Simulation summary

crystal	space group	system	theory	remark	surface energy σ [J m⁻²]
Co4As11Te	Cm	(110)-oriented surface	r2SCAN	-	0.94
Hf2VIr3	R-3m	(02-21)-oriented surface	r2SCAN	-	2.67
Ca2MgPd2	Immm	(100)-oriented surface, 4.3 Å thick film	PBEsol	-	0.91
VO2F	Pcca	(010) surface	r2SCAN+rVV10	-	0.22
Hf2Hg	I4/mmm	(101)-oriented surface, a half-occupied layer of Hg termination above Hf	r2SCAN	-	1.90
Ru2CoNi2Al5	P4mm	(110)-oriented surface, 8.3 Å thick film	rev-vdW-DF2	doubtful: it includes the strain energy of another functional's geometry	2.18
Mg2(BO3)F	Pnma	(111)-oriented surface, Mg termination above OF	r2SCAN	-	1.17
ScCoGa2	Cmcm	(010) surface, ending in Sc over 2 Ga	r2SCAN	-	1.29
MgZnS2	P-4m2	(001)-oriented surface, a half-occupied layer of Zn termination above S	r2SCAN	-	0.73
Sc4O4S3	Amm2	(100)-oriented surface, a half-occupied layer of ScOS termination above ScO	r2SCAN	-	0.96
MgAl5O8	F-43m	(100)-oriented surface	r2SCAN	-	0.48
AuO	P42/mmc	(201)-oriented surface	r2SCAN	-	0.16
BaLaAlO4	P212121	(011)-oriented surface, a half-occupied layer of O termination above O	r2SCAN	-	1.04
SrMgNi2	Pmma	(001)-oriented surface, treated as non-magnetic	r2SCAN	-	0.51
gupeiite (Fe3Si)	-	(111)-oriented surface, a half-occupied layer of Fe termination above Fe and Si	r2SCAN	-	2.41
In2SnTe	I-42d	(110)-oriented surface	r2SCAN	-	0.38
Ga2Sb2S	R-3m	(11-23)-oriented surface	r2SCAN+rVV10	perhaps lowered by a distortion	0.29
fluorite-type RaF2	-	(110)-oriented surface, 9.0 Å thick film	PET-MAD-S 1.6+D3(BJ) (machine-learned potential)	-	0.55
Ag2ZnIn7	I4/mmm	(211) surface	r2SCAN	-	0.52
M-DyTaO4	-	(010)-oriented surface	r2SCAN	-	0.83
Ta2MnCo3	R-3m	(10-11)-oriented surface	r2SCAN	-	2.80
LaScSb	I4/mmm	(001) surface, ending in La over Sb	r2SCAN+rVV10	-	0.81
MgGa2Se4	I-4	(100) surface	r2SCAN+rVV10	-	0.68
Ca2PdAl3	Cm	(20-1)-oriented surface	r2SCAN	-	0.69